## C$_7$H$_9$NOS (P2$_1$/c, monoclinic)
r2SCAN+rVV10 results
field gradient Vzz (O): 14.4 ×10²¹ V/m²
field gradient's asymmetry (O): 0.26
quadrupole coupling size (O): 8.89 MHz
highest NQR line (O): 2.63 MHz
field gradient Vzz (N): -7.94 ×10²¹ V/m²
field gradient's asymmetry (N): 0.57

## Ca6Tc2N6H (R-3)
r²SCAN results
field gradient Vzz (Ca): 3.67 ×10²¹ V/m²
field gradient's asymmetry (Ca): 0.36
quadrupole coupling size (Ca): 3.62 MHz
highest NQR line (Ca): 0.766 MHz
field gradient Vzz (Tc): 6.72 ×10²¹ V/m²
field gradient's asymmetry (Tc): 0.00

## Y$_2$AsTe (P6$_3$/mmc, hexagonal)
r2SCAN+rVV10 results
field gradient Vzz (Y): -0.71 ×10²¹ V/m²
field gradient's asymmetry (Y): 0.00
field gradient Vzz (As): 1.82 ×10²¹ V/m²
field gradient's asymmetry (As): 0.00
quadrupole coupling size (As): 13.7 MHz
highest NQR line (As): 6.85 MHz

## La$_5$Mg$_4$Ag (P4/mmm, tetragonal)
r²SCAN results
field gradient Vzz (Ag): -3.05 ×10²¹ V/m²
field gradient's asymmetry (Ag): 0.00

## TlGaSnSe$_3$ (Cmcm, orthorhombic)
r2SCAN+rVV10 results
field gradient Vzz (Tl): -1.56 ×10²¹ V/m²
field gradient Vzz (Ga): -6.58 ×10²¹ V/m²
field gradient's asymmetry (Ga): 0.45
quadrupole coupling size (Ga): 27.2 MHz
highest NQR line (Ga): 14.1 MHz

## Y6TeSe3S2 (C2/m)
r²SCAN results
field gradient Vzz (Te): 4.55 ×10²¹ V/m²
field gradient's asymmetry (Te): 0.14
field gradient Vzz (S): -0.65 ×10²¹ V/m²
field gradient's asymmetry (S): 0.20
quadrupole coupling size (S): 1.09 MHz
highest NQR line (S): 0.548 MHz

## La$_2$Pd$_4$InGa$_3$ (P-4m2, tetragonal)
r²SCAN results
field gradient Vzz (La): 4.18 ×10²¹ V/m²
field gradient's asymmetry (La): 0.09
quadrupole coupling size (La): 20.8 MHz
highest NQR line (La): 4.46 MHz
field gradient Vzz (In): -5.23 ×10²¹ V/m²
field gradient's asymmetry (In): 0.00

## Pd$_{14}$ZnAs (Amm2, orthorhombic)
r²SCAN results
field gradient Vzz (Zn): -3.26 ×10²¹ V/m²
field gradient's asymmetry (Zn): 0.75
quadrupole coupling size (Zn): 9.62 MHz
highest NQR line (Zn): 2.65 MHz
field gradient Vzz (As): -5.62 ×10²¹ V/m²
field gradient's asymmetry (As): 0.04

## KCaI$_3$ (Cmcm, orthorhombic)
r2SCAN+rVV10 results
field gradient Vzz (K): 0.42 ×10²¹ V/m²
field gradient's asymmetry (K): 0.10
quadrupole coupling size (K): 0.618 MHz
highest NQR line (K): 0.310 MHz
field gradient Vzz (Ca): 0.38 ×10²¹ V/m²
field gradient's asymmetry (Ca): 0.59

## NpSe$_2$Br$_2$ (C2/m, monoclinic)
r2SCAN+rVV10 results
field gradient Vzz (Br): -9.86 ×10²¹ V/m²
field gradient's asymmetry (Br): 0.78
quadrupole coupling size (Br): 73.6 MHz
highest NQR line (Br): 40.3 MHz

## CaMnCoC$_2$ (I-4m2, tetragonal)
r²SCAN results
field gradient Vzz (Ca): -2.38 ×10²¹ V/m²
field gradient's asymmetry (Ca): 0.00
quadrupole coupling size (Ca): 2.35 MHz
highest NQR line (Ca): 0.503 MHz
field gradient Vzz (Mn): 6.57 ×10²¹ V/m²
field gradient's asymmetry (Mn): 0.00

## Cu$_2$ScTe$_3$ (C2/m, monoclinic)
r2SCAN+rVV10 results
field gradient Vzz (Sc): -1.77 ×10²¹ V/m²
field gradient's asymmetry (Sc): 0.21
quadrupole coupling size (Sc): 9.42 MHz
highest NQR line (Sc): 2.01 MHz